Calculated properties

According to PBEsol+SOC, tetragonal Al2ScSi in #119 has a unit cell volume of 129.6 Å³, a number of formula units Z of 2 and a volume per atom of 16.20 Å³. According to r2SCAN, NbSn2 in Fddd has a volume of the conventional unit cell of 1081 Å³, a number of formula units Z of 16 and a volume per atom of 22.52 Å³. At the r2SCAN level, tetragonal Bi2SnTe in #122 shows a unit cell volume of 691.8 Å³ and a number of formula units Z of 4. According to r2SCAN, orthorhombic CrS4SnZn in #74 has a unit cell volume (28 atoms) of 559.2 Å³. According to r2SCAN, monoclinic Ag2BaPbSSe3 in #8 has a cell volume V (Z = 2) of 442.6 Å³. According to r2SCAN, Y3HfGa12 in P4/mmm has a cell volume of 296.3 Å³, a number of formula units Z of 1 and a volume per atom of 18.52 Å³. At the r2SCAN level, hexagonal Fe6Sn6Tm in #191 shows a unit cell volume of 225.8 Å³ and a number of formula units Z of 1. At the HSE06+D3 level, rhombohedral CdSnTe2 in #160 shows a unit cell volume (hexagonal axes) of 396.2 Å³ and a number of formula units Z of 3. According to r2SCAN, EuTa7O19 in P321 has a unit cell volume (54 atoms) of 672.3 Å³. According to r2SCAN+U+rVV10, rhombohedral Br4MnZn in #166 has a cell volume V (hexagonal axes, 18 atoms) of 465.3 Å³. According to r2SCAN, tetragonal rubidium niobate in #99 has a unit cell volume of 81.20 Å³ and a number of atoms in the cell of 5. According to r2SCAN, Ba4AgAuO6 in Cmcm has a cell volume V (48 atoms) of 880.3 Å³. At the r2SCAN level, Ni6Ru2Al7Si2 in P-31m shows a unit cell volume (17 atoms) of 209.8 Å³. At the LAK level, cubic CoCuGaSc in #216 (remark: doubtful: a missing or small moment may come from starting with too little spin, or none) shows a unit cell volume (16 atoms) of 230.1 Å³. At the r2SCAN level, BaAc2O4 in I-42d shows a cell volume (Z = 4) of 492.8 Å³. According to r2SCAN, orthorhombic AcCsTe2 in #63 has a cell volume V (Z = 4) of 746.5 Å³.